{"formula": "Cd4S3Te", "sg": "R3m", "xc": "HSE", "computed widest gap near the Fermi level [eV]": 0.670, "computed gap between filled and empty levels [eV]": 0.670}
{"formula": "Na2MnSiSe4", "sg": "P-4", "case": "neutral V_Na (site 1 of 3), cell size N_atoms = 32", "xc": "optB86b-vdW", "computed widest gap near the Fermi level [eV]": 0.911, "computed gap between filled and empty levels [eV]": 0.000}
{"formula": "CaAlAsO", "sg": "P63mc", "xc": "B1WC", "computed widest gap near the Fermi level [eV]": 2.951, "computed gap between filled and empty levels [eV]": 2.951}
{"formula": "BiTlF6", "sg": "R-3", "case": "Pb_Bi, sublattice concentration 1/4", "xc": "HSE", "computed widest gap near the Fermi level [eV]": 1.694, "computed gap between filled and empty levels [eV]": 1.155, "net spin moment of the cell [μB]": 1, "largest spin moment on one atom [μB]": 0.379}
{"formula": "NaSr2InBr6", "sg": "R3", "case": "neutral V_Br (site 1 of 2), cell size N_atoms = 30", "xc": "DSH", "computed widest gap near the Fermi level [eV]": 2.568, "computed gap between filled and empty levels [eV]": 2.252, "net spin moment of the cell [μB]": 1, "largest spin moment on one atom [μB]": 0.174}
{"formula": "platinum monosulfide", "sg": "P42/m", "xc": "HSE", "computed widest gap near the Fermi level [eV]": 1.275, "computed gap between filled and empty levels [eV]": 1.275, "lab value": "PtS (tetragonal, B17, P42/mmc): band gap 0.64 eV (polycrystal, thermal gap, p-type)"}
{"formula": "In4Al3P5Sb2", "sg": "Cm", "case": "Ga_Al (site 3 of 3), x_Ga = 16.7%", "xc": "DD-RSH-CAM", "computed widest gap near the Fermi level [eV]": 1.163, "computed gap between filled and empty levels [eV]": 1.163}
{"formula": "MnSb2S4", "sg": "P-1", "case": "N_S (site 2 of 4), sublattice concentration 1/16", "xc": "B1WC", "remark": "not the ground state; doubtful: the cells may differ in a second way, such as a distortion that only some of them made, so their differences needn't come from the stated change", "computed widest gap near the Fermi level [eV]": 0.604, "computed gap between filled and empty levels [eV]": 0.000, "lab value": "undoped MnSb2S4 (phase not stated): band gap 1.0 eV (600 to 750 K, thermal gap, electrical conductivity)"}
{"formula": "InGaSe2", "sg": "Pmm2", "xc": "r²SCAN+D3(BJ)", "computed widest gap near the Fermi level [eV]": 1.048, "computed gap between filled and empty levels [eV]": 1.048}
{"formula": "β-silicon nitride", "sg": "P63/m", "case": "Li_Si, sublattice concentration 1/18", "xc": "HSE", "computed widest gap near the Fermi level [eV]": 3.865, "computed gap between filled and empty levels [eV]": 0.000, "net spin moment of the cell [μB]": 3, "largest spin moment on one atom [μB]": 0.547, "lab value": "undoped Si3N4 (amorphous): band gap 5.0 eV (approximate value)"}
{"formula": "cubic perovskite barium tin oxide", "xc": "DSH", "computed widest gap near the Fermi level [eV]": 3.755, "computed gap between filled and empty levels [eV]": 3.755, "lab value": "band gap 3.1 eV (perovskite)"}
{"formula": "In3GaAl2As6", "sg": "Cm", "case": "Sn substituting for In (site 2 of 3), 1 in 9", "xc": "r²SCAN+SOC", "computed widest gap near the Fermi level [eV]": 0.651, "computed gap between filled and empty levels [eV]": 0.000}
{"formula": "Al4B3As7", "sg": "Imm2", "xc": "HSE", "computed widest gap near the Fermi level [eV]": 1.414, "computed gap between filled and empty levels [eV]": 1.414}
{"formula": "FrRb2Ag3Sb2", "sg": "R-3m", "case": "neutral Ar_i, cell size N_atoms = 32", "xc": "revPBE0", "computed widest gap near the Fermi level [eV]": 2.280, "computed gap between filled and empty levels [eV]": 2.280}
{"formula": "orthorhombic cadmium orthostannate", "case": "Co_Cd, sublattice concentration 1/8", "xc": "HSE", "remark": "doubtful", "computed widest gap near the Fermi level [eV]": 1.886}
{"formula": "K2TeI4", "sg": "I4/mmm", "xc": "SCAN", "computed widest gap near the Fermi level [eV]": 1.635, "computed gap between filled and empty levels [eV]": 1.635}
{"formula": "Cs2TeO2F4", "sg": "C2/m", "xc": "HSE", "computed widest gap near the Fermi level [eV]": 5.154, "computed gap between filled and empty levels [eV]": 5.154}
{"formula": "RbTaP2O8", "sg": "C2/m", "case": "F_O (site 2 of 3), sublattice concentration 1/24", "xc": "HSE", "computed widest gap near the Fermi level [eV]": 4.471, "computed gap between filled and empty levels [eV]": 0.204, "net spin moment of the cell [μB]": 1, "largest spin moment on one atom [μB]": 0.229}
{"formula": "NaAcFeH6", "sg": "P3m1", "case": "neutral Na vacancy, 54-atom cell", "xc": "MS0", "computed widest gap near the Fermi level [eV]": 1.570, "computed gap between filled and empty levels [eV]": 0.000}
{"formula": "cubic hafnium pyrovanadate", "sg": "Pa-3", "case": "Sc_Hf, sublattice concentration 1/4", "xc": "GGA-PBEsol", "computed widest gap near the Fermi level [eV]": 2.618, "computed gap between filled and empty levels [eV]": 0.000}
{"formula": "sodalite-type tetracalcium trialuminate", "xc": "rSCAN", "computed widest gap near the Fermi level [eV]": 4.428, "computed gap between filled and empty levels [eV]": 4.428}
{"formula": "In5GaN6", "sg": "R3", "case": "neutral V_N (site 3 of 4), cell size N_atoms = 24", "xc": "HSE", "computed widest gap near the Fermi level [eV]": 1.443, "computed gap between filled and empty levels [eV]": 0.000}
{"formula": "CsVI3", "sg": "P63/mmc", "case": "neutral Vac_I, cell size N_atoms = 30", "xc": "SOGGA11-X", "remark": "not the ground state", "computed widest gap near the Fermi level [eV]": 3.160, "computed gap between filled and empty levels [eV]": 3.160, "net spin moment of the cell [μB]": 19, "largest spin moment on one atom [μB]": 2.875}
{"formula": "Be2Zn3SSe4", "sg": "I-4m2", "case": "Te_S, sublattice concentration 1/5", "xc": "r²SCAN+D3(BJ)-ATM", "computed widest gap near the Fermi level [eV]": 2.505, "computed gap between filled and empty levels [eV]": 2.505}
{"formula": "ZnHfN2", "sg": "I-42d", "case": "S substituting for N, 1 in 16", "xc": "HSE", "computed widest gap near the Fermi level [eV]": 2.821, "computed gap between filled and empty levels [eV]": 0.000}
{"formula": "CdZn5S6", "sg": "Cm", "case": "neutral Zn-on-Cd antisite, 48-atom cell", "xc": "MVS", "computed widest gap near the Fermi level [eV]": 3.046, "computed gap between filled and empty levels [eV]": 3.046}
{"formula": "MnSe", "sg": "P4/nmm", "xc": "HSE", "computed widest gap near the Fermi level [eV]": 2.680, "computed gap between filled and empty levels [eV]": 2.680, "largest spin moment on one atom [μB]": 4.379, "lab value": "MnSe (NaCl type, Fm-3m): band gap 2.5 eV"}
{"formula": "KCr3S5", "sg": "C2/m", "xc": "PBEsol+U", "remark": "not the ground state", "computed widest gap near the Fermi level [eV]": 0.700, "computed gap between filled and empty levels [eV]": 0.700}